According to DFT (r2SCAN), cubic CaMgZn4 (F-43m, cubic) has a highest vibration at Γ, without the longitudinal shift of 221 cm⁻¹, a lowest optical vibration of 105 cm⁻¹ and a frequency of Ca in step with its own copies of 196.3 cm⁻¹.